Computed values

Calculations on In2 Rh2 Zn1 (Immm) with DFT (r2SCAN) yield an energy above hull (E_hull) of 47 meV per atom, a cohesive energy E_c of 3.86 eV/atom, a total density of states (TDOS) at E_F of 0.31 per eV per atom, a bare electronic specific heat coefficient γ of 3.70 mJ/(mol K²) and a mass per unit volume of 9.65 g/cm^3.
Calculations on Ag3 Ba8 Pt2 (C2/m) with DFT (r2SCAN) yield an energy above hull (E_hull) of 64 meV per atom, a cohesive energy E_c of 3.19 eV/atom, a total density of states (TDOS) at E_F of 0.68 per eV per atom, a bare electronic specific heat coefficient γ of 20.7 mJ/(mol K²), a mass per unit volume of 5.13 g/cm^3 and a spin-orbit-corrected formation energy per atom of -0.382 eV/atom.
With PBEsol+DMFT, we obtain for Sc2RuIr (Fm-3m) a Sommerfeld parameter γ of 4.792 mJ/(mol K²).
With DFT (r2SCAN), we obtain for Cu2 I1 O1 (I-42d) an energy above hull (E_hull) of 141 meV per atom, a cohesive energy E_c of 3.32 eV/atom, a total density of states (TDOS) at E_F of 0.48 per eV per atom, a bare electronic specific heat coefficient γ of 4.52 mJ/(mol K²), a mass per unit volume of 6.27 g/cm^3 and a spin-orbit-corrected formation energy per atom of -0.350 eV/atom.